Calculated properties

Task: estimate the r2SCAN+rVV10 with HSE06 band edges result for a $\mathrm{Fe_{Cu}}$ center in Cu2 Ge1 Hg1 Se2 Te2 (C2) (in the growth that favours it most) (remark: further charges may be stable).
Answer: formation energy at the VBM for charge state +1 0.18 eV

Q: What does r²SCAN give for La2PdPtAl2 (Pmc21)?
A: The Re ε$_{r}$ at 633 nm wavelength is -1.4 and the imaginary dielectric function ε$_{2}$(633 nm) is 17.

Task: estimate the GGA-PBEsol result for the strontium platinum germanide SrPt$_{2}$Ge (R$\bar{3}$m).
Answer: volume 22 Å3/atom

Task: estimate the HSEsol result for Hf2CoSn (P21/m).
Answer: DOS near E$_{F}$ (about ±0.2 eV) 0.523 states/eV per atom

Q: What does r²SCAN give for the hafnium oxide HfO$_{2}$ (C2/m)?
A: The wavenumber of the lowest-lying optical phonon at the Brillouin zone centre (negative if imaginary) is 123.6 1/cm.

Q: What does r²SCAN give for intermetallic Mn$_{3}$Au$_{5}$ (P4/mmm)?
A: The density of states at the Fermi level with spin-orbit coupling is 0.35 per eV per atom.

Q: What does r²SCAN give for chalcopyrite BeCN$_{2}$ (I$\bar{4}$2d)?
A: The B$_{0}$ is 332 GPa.

Task: estimate the r2SCAN+rVV10 result for As1 Ir1 Te1 (P2$_{1}$3).
Answer: B$_{0}$ 158 GPa

Task: estimate the r²SCAN result for melilite-type Ca$_{2}$BeSi$_{2}$O$_{7}$.
Answer: Si 3p electron count per atom (filled states) 0.9, Si 3p-band center vs. VBM (occupied states) -3.83 eV, O 2p electron count per atom (filled states) 5.2 and O 2p-band center vs. VBM (occupied states) -2.21 eV

Q: What does r2SCAN+rVV10 give for Cu2 Hg1 S1 Sn1 Te3 (Cm)?
A: The heat of formation is -0.2 eV per atom.

Task: estimate the r2SCAN+U result for Ba4Ni4MoO3(PO4)(P2O7)3 (P1).
Answer: density ρ 4.44 g/cm3 and ΔE vs. competing phases 50 meV atom⁻¹

Task: estimate the r2SCAN+rVV10 result for C$_{14}$H$_{10}$CuN$_{2}$O$_{8}$ (P$\bar{1}$).
Answer: J$_{s}$ 0.037 T

Task: estimate the r²SCAN result for Ca2YW2O8(AsO4) (I41/a).
Answer: B$_{0}$ 112 GPa

Q: What does MACE-MPA-0+D3(BJ) (machine-learned potential) give for As1 Rh1 S1 (Pmn2$_{1}$)?
A: The volume is 17 Å3/atom.

Q: What does HSE give for the barium zinc fluoride Ba$_{4}$Zn$_{3}$F$_{14}$ (P$\bar{6}$2m)?
A: The high-frequency relative permittivity is 2.32, the optical index n is 1.52, the birefringence is 0.000, the normal-incidence reflectivity from ε$_{∞}$ is 0.043 and the electronic dipole polarizability is 23.6 Å³ per formula unit.

Q: What does r2SCAN+rVV10 give for Co substituting for Fe in Bi2FeAlO6 (R-3) (1 in 4) (remark: not the ground state)?
A: The ΔE$_{sub}$ is 1.4 eV.